Computed values

PaTe₂Br₂ in C2/m by r²SCAN+rVV10 => ⟨q_Bader⟩(Pa) 2.04 e, ⟨q_Bader⟩(Te) -0.42 e, ⟨q_Bader⟩(Br) -0.60 e
RbZnI₃ in Cmc2₁ by r²SCAN+rVV10 => ⟨q_Bader⟩(Rb) 0.87 e, ⟨q_Bader⟩(Zn) 0.80 e, ⟨q_Bader⟩(I) -0.55 e